Computed values

With r2SCAN, we obtain for Ir₂PtZn₈ (No. 65) an average volume of iridium atoms by Bader partitioning of 20.2 Å3, an average volume of platinum atoms by Bader partitioning of 21.6 Å3 and an average volume of zinc atoms by Bader partitioning of 12.7 Å3.

Calculations on MoRh₆Al (No. 123) with PBEsol yield a ΔH_f of -0.4 eV atom⁻¹.

Calculations on ZnReF₆ (No. 148) with r2SCAN yield a conduction-band effective mass of 9.40 mₑ.

With r2SCAN+rVV10 shifted to the HSE06 gap, we obtain for RbLiPaS₃ (No. 11) a calculated offset of the absorption onset above the band gap of 0.05 eV, a direct optical absorption onset E_onset at 10 μm⁻¹ of 2.36 eV, an α at 589 nm (direct transitions only) of 0.00 per μm and a theoretical maximum power conversion efficiency of a 0.5 μm thick solar cell from direct absorption of 16.5 %.